At the r2SCAN+rVV10 level, AgTiVO5 (space group P-1) shows a magnetic moment per formula unit of 0.00 μB.

According to DFT-r2SCAN, Ni2CoS6 (space group P2_1/c) (remark: the magnetic order is undecided) has a magnetic moment per formula unit of 0.00 μB.

At the DFT-r2SCAN level, Ni9Pt (space group P4/nmm) (remark: the magnetic order is undecided) shows a magnetic moment per formula unit of 7.06 μB.

At the r2SCAN+rVV10 level, Lu3NbOs4 (space group Im-3m) shows a magnetic moment per formula unit of 0.00 μB.

At the PBE+U level, Ca3Co2O6 (space group R-3c) shows a magnetic moment per formula unit of 0.00 μB.

At the r2SCAN+rVV10 level, Tl3Ce2MnS6 (space group C2/m) shows a magnetic moment per formula unit of 0.00 μB.

At the DFT-r2SCAN level, Li2TcO3 (space group R-3c) shows a magnetic moment per formula unit of 0.00 μB.

According to DFT-PBEsol, Co3NiPt4 (space group I4/mmm) has a magnetic moment per formula unit of 7.84 μB.

According to r2SCAN+rVV10, MgBeTe2 (space group I-42d) has a magnetic moment per formula unit of 0.00 μB.

At the DFT-r2SCAN level, MnZr27Te26 (space group P-6m2) shows a magnetic moment per formula unit of 0.00 μB.

At the r2SCAN+U level, FeMoO(PO4) (space group Pnma) shows a magnetic moment per formula unit of 1.00 μB.

At the AM05 level, Mn6FeCoNi4 (space group I4/mmm) (remark: another spin order may be lower) shows a magnetic moment per formula unit of 24.45 μB.

At the r2SCAN+U level, Tl2Cu2NiF6 (space group C2/m) shows a magnetic moment per formula unit of 0.00 μB.

According to r2SCAN+rVV10, RaCu (space group P6_3/mmc) has a magnetic moment per formula unit of 0.00 μB.

At the r2SCAN+D3(BJ) level, TiVMoSnS8 (space group P2/m) (remark: another spin order may be lower) shows a magnetic moment per formula unit of 2.48 μB.

At the DFT-PBE level, VCrIr2B2 (space group P-62m) shows a magnetic moment per formula unit of 0.02 μB.